| Crystal | Space group | Case | Method | Remark | Result | experiment |
|---|---|---|---|---|---|---|
| InGa2Al2Sb5 | R3m, rhombohedral | - | DFT-PBEsol | without LO-TO splitting | highest zone-center phonon 320 cm⁻¹ | - |
| SrLuCuSeS2 | Cmcm, orthorhombic | - | r²SCAN shifted to the HSE06 gap | - | refractive index at 589 nm (along a) 2.62; refractive index at 589 nm (along b) 2.53; refractive index at 589 nm (along c) 2.62 | - |
| GaCrMoO6 | P42nm, tetragonal | - | r²SCAN+SOC | - | orbital moments (spins along c, Cr) -0.026 μB; orbital moments (spins along a, Cr) -0.027 μB | - |
| carbon dioxide | R-3m, rhombohedral | at 6 GPa | G0W0+BSE | - | binding energy of the lowest direct exciton 4.379 eV; energy of the lowest bright exciton 9.855 eV; refractive index at 589 nm with excitons 1.576 | CO2 (solid, Pa-3) at ambient pressure: refractive index 1.41 (at 589 nm) |